DFT results

Formula & Space group & Theory & Remark & Result \\
\hline
AgGeAsSe & No. 160 & r2SCAN meta-GGA & - & cell volume V (hexagonal axes) 297.1 Å³; number of formula units Z 3 \\
BaPb₂P₂ & No. 164 & PET-OMat-S (machine-learned potential) & - & cell volume V (5 atoms) 162.1 Å³ \\
KIn(TeO3)2 & Pnma & vdW-DF3-opt2 & - & cell volume V (Z = 4) 632.0 Å³; volume per atom 15.80 Å³ \\
In3Al3N4P2 & P3m1 & DFT (PBE) & - & cell volume V (12 atoms) 195.9 Å³; volume per atom 16.33 Å³ \\
NiAs-type RhTe & - & DFT (PBEsol) & - & cell volume V 77.89 Å³; number of formula units Z 2; volume per atom 19.47 Å³ \\
MgZnSiO4 & P2/m & r2SCAN meta-GGA & - & cell volume V 125.6 Å³; number of atoms in the cell 14; volume per atom 8.975 Å³ \\
Ta₂NiAl₃ & No. 194 & HSEsol+SOC & - & cell volume V 171.8 Å³; number of formula units Z 2 \\
MgRhZn & No. 38 & DFT (PBEsol) & - & cell volume V (Z = 4) 173.2 Å³ \\
cubic K₂GeF₆ & - & DFT (PBEsol) & - & cell volume V (36 atoms) 550.4 Å³ \\
CsKO & No. 160 & DFT (PBEsol) & doubtful & cell volume V (hexagonal axes) 273.3 Å³; number of formula units Z 3; volume per atom 30.37 Å³ \\
TiNbCAs & No. 123 & DFT (PBE) & - & cell volume V 57.75 Å³; number of formula units Z 1 \\
B2 RuZr & No. 221 & DFT (PBE) & - & cell volume V (2 atoms) 34.92 Å³; volume per atom 17.46 Å³ \\
Ta4Ni3 & P6/mmm & EAM (force field) & - & cell volume V (7 atoms) 103.1 Å³; volume per atom 14.73 Å³ \\
Ag₃AuTe₂ & No. 7 & r2SCAN+rVV10 & - & cell volume V 290.4 Å³; number of atoms in the cell 12; volume per atom 24.20 Å³ \\
Ga₃Al₂As₃P₂ & No. 8 & GFN1-xTB (tight binding) & - & cell volume V (20 atoms) 450.2 Å³; volume per atom 22.51 Å³ \\
Co₃Cr₂F₁₅ & No. 62 & r2SCAN+U & - & cell volume V (Z = 4) 971.2 Å³ \\
Y2Cu3Zn4 & Fmmm & r2SCAN meta-GGA & - & cell volume V 595.8 Å³; number of formula units Z 4; volume per atom 16.55 Å³ \\
HgTeSe₂ & No. 12 & rev-vdW-DF2 & - & cell volume V (8 atoms) 220.1 Å³ \\
Li₂VO₂F₂ & No. 8 & r2SCAN+U & - & cell volume V 275.2 Å³; number of formula units Z 4 \\
Ac₂AgUS₆ & No. 146 & r2SCAN+rVV10 & - & cell volume V (hexagonal axes, Z = 3) 774.6 Å³; volume per atom 25.82 Å³ \\
Na₂Os₂O₉ & No. 148 & r2SCAN meta-GGA & - & cell volume V (hexagonal axes, 39 atoms) 581.1 Å³ \\
BiSb₃S₄Te₂ & No. 8 & r2SCAN+D3(BJ) & - & cell volume V (Z = 2) 550.1 Å³ \\
Cu₂NiSiS₄ & No. 42 & HSE06 hybrid DFT & - & cell volume V (32 atoms) 574.4 Å³ \\
Cu4Zn4AsP3 & P-43m & r2SCAN meta-GGA & - & cell volume V 183.6 Å³; number of atoms in the cell 12 \\